Computed values

Ta₃W₄ [I4/mmm, #139] was studied in r2SCAN meta-GGA, where its Ta 5d orbital occupancy per atom equals 4.0, its centroid of the occupied Ta 5d PDOS (E_F = 0) equals -2.10 eV, its W 5d orbital occupancy per atom equals 5.0 and its centroid of the occupied W 5d PDOS (E_F = 0) equals -2.37 eV.
Within r2SCAN meta-GGA, LaAgAl [Imm2, #44] is found to have a La 5d orbital occupancy per atom of 2.2, a centroid of the occupied La 5d PDOS (E_F = 0) of -2.09 eV, a La 4f orbital occupancy per atom of 0.2, a centroid of the occupied La 4f PDOS (E_F = 0) of -1.48 eV, an Ag 4d orbital occupancy per atom of 9.7 and a centroid of the occupied Ag 4d PDOS (E_F = 0) of -5.24 eV.
Within r2SCAN meta-GGA, Sr₃Ga₈ [Immm, #71] is found to have a Ga 4s orbital occupancy per atom of 1.1, a centroid of the occupied Ga 4s PDOS (E_F = 0) of -6.45 eV, a Ga 4p orbital occupancy per atom of 2.4 and a centroid of the occupied Ga 4p PDOS (E_F = 0) of -2.66 eV.
Within r2SCAN meta-GGA, EuMg(CO₃)₂ [R3̄, #148] is found to have a Eu 5d orbital occupancy per atom of 0.7, a DOS-weighted average of E − E_VBM over occupied Eu 5d states of -7.49 eV, a Eu 4f orbital occupancy per atom of 7.0, a DOS-weighted average of E − E_VBM over occupied Eu 4f states of -0.06 eV, a C 2p orbital occupancy per atom of 1.4 and a DOS-weighted average of E − E_VBM over occupied C 2p states of -10.28 eV.
Within r2SCAN meta-GGA, PdAuS₂ [R3̄m, #166] is found to have a Pd 4d orbital occupancy per atom of 8.7, a centroid of the occupied Pd 4d PDOS (E_F = 0) of -4.07 eV, an Au 5d orbital occupancy per atom of 9.5, a centroid of the occupied Au 5d PDOS (E_F = 0) of -3.80 eV, a S 3p orbital occupancy per atom of 4.5 and a centroid of the occupied S 3p PDOS (E_F = 0) of -4.39 eV.
Within r2SCAN meta-GGA, Y₄Zn₅Ge₆ [Cmc2₁, #36] is found to have a Ge 4p orbital occupancy per atom of 3.5 and a centroid of the occupied Ge 4p PDOS (E_F = 0) of -3.07 eV.
Within r2SCAN+rVV10, C₂₀H₁₄ClFeNO₂ [P1̄, #2] is found to have a N 2p orbital occupancy per atom of 3.2, a DOS-weighted average of E − E_VBM over occupied N 2p states of -6.23 eV, a H 1s orbital occupancy per atom of 0.7, a DOS-weighted average of E − E_VBM over occupied H 1s states of -6.84 eV, a Fe 3d orbital occupancy per atom of 6.7 and a DOS-weighted average of E − E_VBM over occupied Fe 3d states of -0.58 eV.
Within r2SCAN meta-GGA, LiGa₂SbO₆ [C2/c, #15] is found to have a Sb 5p orbital occupancy per atom of 1.1, a DOS-weighted average of E − E_VBM over occupied Sb 5p states of -4.66 eV, an O 2p orbital occupancy per atom of 5.0 and a DOS-weighted average of E − E_VBM over occupied O 2p states of -2.39 eV.